Calculated properties

Calculations on the CuBSe2(101)/SrCN2(01-12) interface with r²SCAN+rVV10 yield a work of separation of 0.784 J/m², a shortest distance across of 1.50 Å and an interface dipole of 2.33 eV.
Calculations on the InGaP2(112) [zincblende (110)]/ZnSnAs2(110) interface, coincidence cell 3 with r²SCAN+rVV10 yield a work of separation of 1.66 J/m², a shortest distance across of 2.35 Å and an interface dipole of 0.04 eV.
Calculations on the BeO(10-10)/SnO(001) interface with r²SCAN+rVV10 yield a work of separation of 0.28 J/m², a shortest distance across of 3.20 Å and an interface dipole of 0.16 eV.
Calculations on the PbS(100)/AlN(10-10) interface with r²SCAN+rVV10 yield a work of separation of 1.00 J/m², a shortest distance across of 2.36 Å and an interface dipole of -0.337 eV.
Calculations on the ScNi2(111)/Au(111) interface with r²SCAN+rVV10 yield a work of separation of 3.55 J/m², a shortest distance across of 2.67 Å and a contact potential of -1.51 eV.
Calculations on the AgGaSe2(101)/CdSiAs2(101) interface, coincidence cell 2 with r²SCAN+rVV10 yield a work of separation of 0.71 J/m², a shortest distance across of 2.39 Å and an interface dipole of 0.04 eV.
With r²SCAN+rVV10, we obtain for Pm-3m NdHg(110) on Im-3m Cr(110) a work of separation of 2.92 J/m², a shortest distance across of 2.78 Å and a contact potential of -1.54 eV.
Calculations on the Ir(111)–Ru-terminated RuSi(111) interface with r²SCAN+rVV10 (remark: this method failed its lab check) yield a work of separation of 4.00 J/m², a work of adhesion (at most twice the metal's surface energy) of 4.00 J/m² and a contact angle of 68 degrees.
Calculations on the Sn(100)/PrHg(110) interface, coincidence cell 2 with r²SCAN+rVV10 yield a work of separation of 1.70 J/m², a shortest distance across of 2.93 Å and a contact potential of 0.654 eV.
Calculations on the tetragonal ZrO2(101)/CaZn2As2(0001) interface with r²SCAN+rVV10 yield a work of separation of 0.715 J/m², a shortest distance across of 2.03 Å and an interface dipole of -0.447 eV.
Calculations on I4/mcm W5Si3(110) on Pm-3m Ba3SnO(110) with r²SCAN+rVV10 yield a work of separation of 1.36 J/m², a shortest distance across of 2.64 Å and a contact potential of 3.30 eV.
Calculations on the Sc3InN(100)/Y2BiO2(001) interface with r²SCAN+rVV10 yield a work of separation of 2.30 J/m², a shortest distance across of 2.93 Å and a contact potential of -1.66 eV.
Calculations on the ScAlO3(110)/SrMg2Sb2(10-11) interface with r²SCAN+rVV10 yield a work of separation of 1.15 J/m², a shortest distance across of 1.99 Å and an interface dipole of -1.00 eV.
With r²SCAN+rVV10, we obtain for the PbSe(111)/Bi2Se3(0001) interface a work of separation of 0.341 J/m² and a shortest distance across of 3.39 Å.
With r²SCAN+rVV10, we obtain for the TiN(001)–rutile-structured SiO2(110) interface (remark: this method failed a lab check: a work of adhesion's change between two substrates) a work of separation of 1.05 J/m², a work of adhesion (at most twice the metal's surface energy) of 1.05 J/m² and a contact angle of 114 degrees.
Calculations on the AgInSe2(101)/TlCl(110) interface with r²SCAN+rVV10 yield a work of separation of 0.38 J/m², a shortest distance across of 2.49 Å and an interface dipole of 0.94 eV.
With r²SCAN+rVV10, we obtain for the Au(111)/PbI2(0001) interface (remark: this method failed a lab check: work of separation) a work of separation of 0.426 J/m².
With r²SCAN+rVV10, we obtain for the TaO2(100)/Pt(111) interface a work of separation of 2.30 J/m², a shortest distance across of 2.71 Å and a contact potential of -1.37 eV.
Calculations on the HfGeTe4(010)/c-BN(110) interface with r²SCAN+rVV10 yield a work of separation of 0.25 J/m², a shortest distance across of 2.98 Å and an interface dipole of -0.29 eV.
Calculations on the AcH2(111)/Cs2ZrCl6(111) interface with r²SCAN+rVV10 (remark: this method failed a lab check: work of separation) yield a work of separation of 0.509 J/m².
With r²SCAN+rVV10, we obtain for the LiTaO3(11-20)/rhombohedral LaAlO3(11-20) interface a work of separation of 3.18 J/m², a shortest distance across of 1.91 Å and an interface dipole of 0.138 eV.
With r²SCAN+rVV10, we obtain for R-3m MgB9N(0001) on R-3 ZnPdF6(01-12) a work of separation of 4.55 J/m², a shortest distance across of 1.32 Å and an interface dipole of -3.38 eV.
With r²SCAN+rVV10, we obtain for the Sr4P2O(101)/CaMg2Sb2(10-11) interface a work of separation of 1.28 J/m², a shortest distance across of 2.30 Å and an interface dipole of -2.43 eV.
With r²SCAN+rVV10, we obtain for the Rh(111)–Hf-terminated HfB2(0001) interface (remark: this method failed its lab check) a work of separation of 6.16 J/m², a work of adhesion (at most twice the metal's surface energy) of 5.34 J/m² and a contact angle of 0 degrees.